When rhombohedral Sr3PuO6 (space group #148) is calculated with DFT-r2SCAN, the conventional cell volume (hexagonal axes, Z = 6) is 1037 Å³.

When α-PbO2-type SiO2 is calculated with DFT-PBEsol, the conventional cell volume (12 atoms) is 92.69 Å³ and the volume per atom is 7.724 Å³.

When orthorhombic Lu3SeP2 (space group #71) is calculated with DFT-PBEsol, the conventional cell volume (Z = 2) is 247.6 Å³.

We ran DFT-HSE06 on wolframite-type MnWO4 and found that its conventional cell volume (Z = 2) is 139.1 Å³.

When tetragonal Ni2B (space group #140) is calculated with PET-OMat-S (machine-learned potential), the conventional cell volume (Z = 4) is 104.8 Å³ and the volume per atom is 8.735 Å³.

We ran DFT-PBEsol on Ge4Si (space group I-4m2) and found that its conventional cell volume is 453.9 Å³ and its number of formula units Z is 4.

We ran DFT-r2SCAN on NbCo2Ni (space group P4/mmm) and found that its conventional cell volume (4 atoms) is 47.52 Å³ and its volume per atom is 11.88 Å³.

We ran DFT-r2SCAN on CaPd6Sn (space group P4/mmm) and found that its conventional cell volume is 132.9 Å³ and its number of atoms in the cell is 8.